r²SCAN+rVV10 predicts that (SiO2)0.5(SrO)0.413(Al2O3)0.087 glass (remark: a learned potential made the glass) has a density of 3.377 g/cm³, a Young's modulus of 66.171 GPa, a mean coordination of the cations of 5.170, a mean bond length of 2.156 Å and a formation energy of -3.200 eV/atom.
r²SCAN+rVV10 gives zinc indium selenide (ZnIn2Se4) (P-42m, No. 111) a bulk over shear modulus of 1.98, a longitudinal sound speed of 3.64 km/s, a transverse sound speed of 2.00 km/s, a mean sound speed of 2.23 km/s, a Debye temperature of 222 K and a minimum lattice thermal conductivity of 0.47 W/(m K).